Computed values

compound; symmetry; method; remark; total spin moment [μB per formula unit]
cubic Ta3Os; No. 223; PBE; -; 0.00
Cs2TcBr5F; I4mm; r2SCAN+rVV10; -; 0.00
La2FeAlO6; Fm-3m; HSE06; another spin order may be lower; 3.00
triclinic CaMg15In8P8N32; No. 1; r2SCANh; -; 0.00
monoclinic Ba4La2RuSbO12; No. 12; r2SCAN; -; 0.00
monoclinic Li2MoO4·H2O; No. 4; PBEsol; -; 0.00
VFeRhPd; P4mm; r2SCAN; -; 0.00
monoclinic RuNi2Cu5; No. 12; WC; another spin order may be lower; 1.52